CuTh₂(PO₄)₃ (C2/c) was studied in DFT (r2SCAN), where its Cu root mean square displacement (1D RMSD) at 298 K equals 0.136 Å, its Th root mean square displacement (1D RMSD) at 298 K equals 0.070 Å, its P root mean square displacement (1D RMSD) at 298 K equals 0.075 Å and its O root mean square displacement (1D RMSD) at 298 K equals 0.110 Å.

SrAs₂O₄ (C2) was studied in r²SCAN+rVV10, where its calculated nonpolar reference bandgap equals 4.01 eV.